Computed values

Calculations on PuFe2GeC (Cmcm) with r²SCAN yield a density of states at the Fermi energy including spin-orbit interaction of 0.86 per eV per atom. With r²SCAN, we obtain for Cr₄In₂Cu₃Se₁₂ (No. 12) a N_3d(EF) of Cu in states/(eV·Cu atom) of 0.63, a N_5s(EF) of In in states/(eV·In atom) of 0.006, a N_5p(EF) of In in states/(eV·In atom) of 0.055, a N_3d(EF) of Cr in states/(eV·Cr atom) of 0.25 and a N_4p(EF) of Se in states/(eV·Se atom) of 0.63.